Computed values

1. Cs₃TeCl (space group No. 194): r²SCAN+rVV10 cell volume 434.0 Å³, number of formula units Z 2, volume per atom 43.40 Å³
2. ordered Cs₀.₅K₁.₅LiLaCl₆ (space group No. 115): PBE cell volume 611.1 Å³, number of atoms in the cell 20